Calculated properties

At the r²SCAN+rVV10 level, the (001) face of C12H16AgBF4N4O2 (#81) (top layer 2 H, then 2 H, 2 C, 2 H (out of H2N2), C2O, 2 H, 2 C, 2 N (out of H2N2), 2 F and AgB) shows a cleavage energy of 38.2 meV/Å² and a tensile surface stress averaged over directions of -0.1 N/m.
At the r²SCAN+rVV10 level, the (0001) face of AlSiSe3 (#162) (top layer 3 Se, then Si) shows a cleavage energy of 17.2 meV/Å² and a tensile surface stress averaged over directions of 0.0 N/m.